Simulation summary

Within r²SCAN, Sr2Mg5Ag4 (space group Immm, no. 71) is found to have an energy above hull of 74 meV/atom, a cohesive energy of 2.29 eV/atom, a states at Fermi level of 0.48 per eV per atom, an unenhanced Sommerfeld coefficient of 12.3 mJ/(mol K²) and a density of 4.54 g/cm³.

Ag4Cl2F3 (space group C2/c) was studied in r²SCAN, where its energy above hull equals 44 meV/atom, its cohesive energy equals 2.80 eV/atom, its states at Fermi level equals 0.29 per eV per atom, its unenhanced Sommerfeld coefficient equals 6.21 mJ/(mol K²) and its density equals 5.22 g/cm³.

Within r²SCAN, MnCoZn (space group P3m1) is found to have an energy above hull of 113 meV/atom, a cohesive energy of 3.18 eV/atom, a states at Fermi level of 0.63 per eV per atom, an unenhanced Sommerfeld coefficient of 4.41 mJ/(mol K²) and a density of 7.80 g/cm³.

YbAuBi (space group P63mc, no. 186) was studied in r2SCAN+rVV10, where its energy above hull equals 56 meV/atom, its cohesive energy equals 3.61 eV/atom, its states at Fermi level equals 0.25 per eV per atom, its unenhanced Sommerfeld coefficient equals 1.74 mJ/(mol K²), its density equals 12.66 g/cm³ and its formation energy with spin-orbit coupling equals -0.707 eV/atom.

Within r²SCAN, Rb3CeF8 (space group I4/mmm, no. 139) is found to have an energy above hull of 66 meV/atom, a cohesive energy of 4.28 eV/atom, a states at Fermi level of 0.58 per eV per atom, an unenhanced Sommerfeld coefficient of 16.4 mJ/(mol K²) and a density of 3.82 g/cm³.

TiMoCr4 (space group F-43m, no. 216) was studied in r²SCAN, where its energy above hull equals 205 meV/atom, its cohesive energy equals 3.88 eV/atom, its states at Fermi level equals 0.96 per eV per atom, its unenhanced Sommerfeld coefficient equals 13.62 mJ/(mol K²) and its density equals 7.46 g/cm³.

C24H24Cl6Sb (space group P-1, no. 2) was studied in r2SCAN+rVV10, where its energy above hull equals 93 meV/atom, its cohesive energy equals 4.76 eV/atom, its states at Fermi level equals 0.04 per eV per atom, its unenhanced Sommerfeld coefficient equals 6.0 mJ/(mol K²), its density equals 1.78 g/cm³ and its formation energy with spin-orbit coupling equals -0.178 eV/atom.

HoNi4As2 (space group P42/mnm, no. 136) was studied in r²SCAN, where its energy above hull equals 2 meV/atom, its states at Fermi level equals 0.70 per eV per atom, its unenhanced Sommerfeld coefficient equals 11.55 mJ/(mol K²) and its density equals 9.49 g/cm³.

Dy2Mn12P7 (space group P-6, no. 174) was studied in r²SCAN, where its energy above hull equals 0.0 meV/atom, its states at Fermi level equals 0.53 per eV per atom, its unenhanced Sommerfeld coefficient equals 26.2 mJ/(mol K²), its density equals 6.75 g/cm³ and its net moment without 4f moments equals 0.00 μB per formula unit.

Within r²SCAN, Hf10MnSb5 (space group I422) is found to have an energy above hull of 0.0 meV/atom, a cohesive energy of 5.49 eV/atom, a states at Fermi level of 0.66 per eV per atom, an unenhanced Sommerfeld coefficient of 25.0 mJ/(mol K²), a density of 12.09 g/cm³ and a formation energy with spin-orbit coupling of -0.521 eV/atom.

Within r²SCAN, SrRhV2O8 (space group P-3m1, no. 164) is found to have an energy above hull of 92 meV/atom, a cohesive energy of 5.54 eV/atom, a states at Fermi level of 0.36 per eV per atom, an unenhanced Sommerfeld coefficient of 10.1 mJ/(mol K²) and a density of 3.98 g/cm³.

NaW2O2Br6 (space group Imm2, no. 44) was studied in r2SCAN+U+rVV10, where its energy above hull equals 16 meV/atom, its states at Fermi level equals 0.10 per eV per atom, its unenhanced Sommerfeld coefficient equals 2.5 mJ/(mol K²), its density equals 5.61 g/cm³ and its states at Fermi level with spin-orbit coupling equals 0.10 per eV per atom.

Ni2Ge (space group P4/nmm, no. 129) was studied in r²SCAN, where its energy above hull equals 25 meV/atom, its cohesive energy equals 4.63 eV/atom, its states at Fermi level equals 0.26 per eV per atom, its unenhanced Sommerfeld coefficient equals 1.86 mJ/(mol K²) and its density equals 8.69 g/cm³.

HfCo2SiB (space group I4mm, no. 107) was studied in r²SCAN, where its energy above hull equals 68 meV/atom, its cohesive energy equals 5.96 eV/atom, its states at Fermi level equals 0.46 per eV per atom, its unenhanced Sommerfeld coefficient equals 5.45 mJ/(mol K²), its density equals 9.68 g/cm³ and its formation energy with spin-orbit coupling equals -0.626 eV/atom.

Ni2PdPtTe6 (space group R3) was studied in r²SCAN, where its energy above hull equals 84 meV/atom, its cohesive energy equals 3.50 eV/atom, its states at Fermi level equals 0.43 per eV per atom, its unenhanced Sommerfeld coefficient equals 10.1 mJ/(mol K²), its density equals 8.44 g/cm³ and its formation energy with spin-orbit coupling equals -0.222 eV/atom.

YPd2B (space group P6222, no. 180) was studied in r²SCAN, where its energy above hull equals 66 meV/atom, its cohesive energy equals 5.38 eV/atom, its states at Fermi level equals 0.21 per eV per atom, its unenhanced Sommerfeld coefficient equals 2.00 mJ/(mol K²) and its density equals 8.02 g/cm³.

Within r²SCAN, LaCo2Ru (space group R3m, no. 160) is found to have an energy above hull of 103 meV/atom, a cohesive energy of 4.94 eV/atom, a states at Fermi level of 0.57 per eV per atom, an unenhanced Sommerfeld coefficient of 5.40 mJ/(mol K²) and a density of 7.69 g/cm³.

Within r2SCAN+U+rVV10, Ag3CrCl8 (space group C222, no. 21) is found to have an energy above hull of 38 meV/atom, a states at Fermi level of 0.55 per eV per atom, an unenhanced Sommerfeld coefficient of 15.6 mJ/(mol K²) and a density of 3.89 g/cm³.

Within r2SCAN+U, quadruple perovskite BiCu3Mn4O12 is found to have an energy above hull of 23 meV/atom, a states at Fermi level of 0.16 per eV per atom, an unenhanced Sommerfeld coefficient of 7.8 mJ/(mol K²), a density of 6.93 g/cm³ and a formation energy with spin-orbit coupling of -1.480 eV/atom.

La2Mg3Cu2 (space group C2/m, no. 12) was studied in r²SCAN, where its energy above hull equals 29 meV/atom, its cohesive energy equals 3.11 eV/atom, its states at Fermi level equals 0.50 per eV per atom, its unenhanced Sommerfeld coefficient equals 8.26 mJ/(mol K²) and its density equals 4.76 g/cm³.

Ta3PdAu (space group I4mm) was studied in r²SCAN, where its energy above hull equals 0.0 meV/atom, its cohesive energy equals 6.53 eV/atom, its states at Fermi level equals 0.54 per eV per atom, its unenhanced Sommerfeld coefficient equals 6.40 mJ/(mol K²), its density equals 16.42 g/cm³ and its formation energy with spin-orbit coupling equals -0.267 eV/atom.

SrMgAg2Al (space group I-4m2, no. 119) was studied in r²SCAN, where its energy above hull equals 36 meV/atom, its cohesive energy equals 2.79 eV/atom, its states at Fermi level equals 0.55 per eV per atom, its unenhanced Sommerfeld coefficient equals 6.45 mJ/(mol K²) and its density equals 5.04 g/cm³.

Ba2In2Bi3 (space group C2/m, no. 12) was studied in r2SCAN+rVV10, where its energy above hull equals 20 meV/atom, its cohesive energy equals 3.18 eV/atom, its states at Fermi level equals 0.19 per eV per atom, its unenhanced Sommerfeld coefficient equals 3.08 mJ/(mol K²), its density equals 7.18 g/cm³ and its formation energy with spin-orbit coupling equals -0.693 eV/atom.

Pa9O2N14 (space group P-3, no. 147) was studied in r²SCAN, where its energy above hull equals 19 meV/atom, its cohesive energy equals 7.35 eV/atom, its states at Fermi level equals 0.46 per eV per atom, its unenhanced Sommerfeld coefficient equals 27.3 mJ/(mol K²), its density equals 10.69 g/cm³ and its formation energy with spin-orbit coupling equals -2.181 eV/atom.